Computed values

At the r2SCAN meta-GGA level, Fe–Co–Nb–Zr metallic glass (65 at.% Fe, 17 at.% Co, 13 at.% Nb and 5 at.% Zr) (remark: a learned potential made the glass) shows a ρ of 7.975 g/cm³ and a per-atom formation energy of 0.093 eV atom⁻¹.

At the r2SCAN meta-GGA level, the (101̄1) face of Nb₂CuAl₃ (R3̄m) shows a surface energy of 2.13 J/m².

According to HSE06 hybrid DFT, MgGa₂Br₂Cl₆ (P3̄) (remark: The exfoliation energy lies outside the usual range, so it may be wrong) has a computed E_g (1L) of 5.19 eV.

At the r2SCAN with spin–orbit coupling level, Mg₃Si₉B₃₆C (R3m) (remark: The undoped crystal's own electrons and holes change the coefficient by 10 μV/K or more up to 10¹⁸ per cm³ at 900 K, and the second set's often at heavier doping and lower temperature too. Those values hang on the gap, and on giving electrons and holes the same relaxation time. r2SCAN usually makes a gap too narrow. HSE06 gives these bands a gap of 1.64 eV) shows an a-axis electrical conductivity per relaxation time σ/τ of the undoped material at 600 K of 7.5e-05 ×10¹⁸ per Ω m s, an a-axis electrical conductivity per relaxation time σ/τ of the undoped material at 900 K of 0.0063 ×10¹⁸ per Ω m s, an intrinsic c-axis conductivity normalised by the relaxation time τ at 600 K of 0.00010 ×10¹⁸ per Ω m s and an intrinsic c-axis conductivity normalised by the relaxation time τ at 900 K of 0.0089 ×10¹⁸ per Ω m s.

At the r2SCAN+U level, rutile MoO₂ (P4₂/mnm) shows a mean coefficient of linear thermal expansion at 200 K of 2.7 10⁻⁶/K, a mean coefficient of linear thermal expansion at room temperature of 4.1 10⁻⁶/K, a mean coefficient of linear thermal expansion at 400 K of 4.8 10⁻⁶/K, a mean coefficient of linear thermal expansion at 500 K of 5.2 10⁻⁶/K, a mean coefficient of linear thermal expansion at 700 K of 5.6 10⁻⁶/K and a mean coefficient of linear thermal expansion at 1000 K of 5.8 10⁻⁶/K.

According to r2SCAN+rVV10, Nd₂USe₅ (Pnma) has a CBM effective mass of 1.40 m0.

According to r2SCAN meta-GGA, FeAl₆ (Cmcm) has an elastic constant C44 of 75.0 GPa, an elastic constant C55 of 46.7 GPa and an elastic constant C66 of 76.7 GPa.

According to r2SCAN+rVV10, GeSbS (C2/m) has an unscreened Drude plasma energy of 3.70 eV, a lowest bare plasma energy over all polarisations of 1.05 eV, a lowest plasmon energy ħω_pl of 17.04 eV, an α_s (opaque sample) of 56 %, a visible light transmittance of a 10 nm film of 47 % and a bandwidth of hyperbolic dispersion of 1.73 eV.

According to r2SCAN+rVV10, LiPbBrCl₂ (Cmcm) has a Bader partial charge averaged over Li sites of 0.92 e, a Bader partial charge averaged over Pb sites of 1.31 e, a Bader partial charge averaged over Br sites of -0.76 e and a Bader partial charge averaged over Cl sites of -0.73 e.

According to r2SCAN meta-GGA, Ba2Cu5Si4 (C2/m) has a N_5d(E_F) of Ba in states/(eV·Ba atom) of 0.43, a N_3d(E_F) of Cu in states/(eV·Cu atom) of 0.099 and a N_3p(E_F) of Si in states/(eV·Si atom) of 0.36.

According to r2SCAN meta-GGA, TiRu₆Si₅ (Cmmm) has a N_3d(E_F) of Ti in states/(eV·Ti atom) of 0.19, a N_4d(E_F) of Ru in states/(eV·Ru atom) of 0.072 and a N_3p(E_F) of Si in states/(eV·Si atom) of 0.038.

According to r2SCAN+rVV10, a Bi₂Te₂Se/MgPSe₃ van der Waals heterostructure has an E_b of 12.39 meV/Å² and a d_int of 3.706 Å.

According to HSE06 hybrid DFT, C₁₂H₁₁NO₃ (P1̄) has a computed E_gap of 3.66 eV.

According to r2SCAN+rVV10, Bi₂Te₃ monolayer/IrTe₂ has a rigid work of separation of 0.329 J/m², an interlayer spacing at the contact of 3.269 Å, a work function Φ of the contact of 5.123 eV and a ΔE_vac on adding the sheet of -0.366 eV.

At the r2SCAN meta-GGA level, Y₆Mn₂In (Immm) shows an electronic density of states at the Fermi level N(E_F) of 0.83 per eV per atom.

According to r2SCAN meta-GGA, Ca3AlN3 (P21/c) (remark: without LO-TO splitting) has a highest optical phonon frequency at Γ of 705 1/cm.